{"compound": "rhombohedral double perovskite Ba2BiTaO6", "method": "DFT-PBEsol", "unit cell volume (hexagonal axes, 30 atoms) [Å³]": 468.8}
{"compound": "ζ-Ta4C3", "space_group": "R-3m", "method": "DFT-PBEsol", "volume of the conventional unit cell (hexagonal axes, 21 atoms) [Å³]": 255.1}
{"compound": "HfRhPdAl", "space_group": "No. 216", "method": "DFT-r2SCAN", "unit cell volume (Z = 4) [Å³]": 253.4}
{"compound": "TlBiO2", "space_group": "No. 15", "method": "DFT-r2SCAN", "conventional cell volume (Z = 4) [Å³]": 350.7}
{"compound": "TiO2", "space_group": "No. 137", "method": "DFT (LDA)", "unit cell volume (6 atoms) [Å³]": 56.03}
{"compound": "TaPd5Zn4", "space_group": "P4/mmm", "method": "DFT-r2SCAN", "volume of the conventional unit cell [Å³]": 143.5, "number of formula units Z": 1}
{"compound": "Ag5Fe3F14", "space_group": "No. 166", "method": "DFT-r2SCAN", "unit cell volume (hexagonal axes) [Å³]": 923.3, "number of atoms in the cell": 66}
{"compound": "CuInGa4Te8", "space_group": "No. 111", "method": "PET-OMAD-S (machine-learned potential)", "volume of the unit cell (Z = 1) [Å³]": 419.2}
{"compound": "Tl4V2O7", "space_group": "No. 166", "method": "r2SCAN+rVV10", "cell volume (hexagonal axes) [Å³]": 858.8, "number of atoms in the cell": 39}
{"compound": "GeSi3O8", "space_group": "P3m1", "method": "AM05", "unit cell volume [Å³]": 220.9, "number of formula units Z": 1, "volume per atom [Å³]": 18.41}
{"compound": "Ti2MoNiSi4", "space_group": "No. 6", "method": "DFT-PBEsol", "cell volume V (Z = 1) [Å³]": 111.2}
{"compound": "Mg2SnPBr3", "space_group": "No. 164", "method": "r2SCAN+rVV10", "conventional cell volume (14 atoms) [Å³]": 378.7}